Simulation summary

According to r2SCAN, Ba2 Cu1 Te3 in No. 63 has a total magnetic moment of 0.00 μB/formula unit.
At the PBEsol level, Cu1 In1 Mn2 Te4 in No. 121 shows a total magnetic moment of 0.00 μB/formula unit.
At the r2SCAN level, Mn1 Mo1 Ta2 in No. 225 shows a total magnetic moment of 0.6 μB/formula unit.
At the PBEsol level, Mn2Hg2SeTe3 in P3m1 (remark: not the ground state) shows a total magnetic moment of 9.86 μB/formula unit.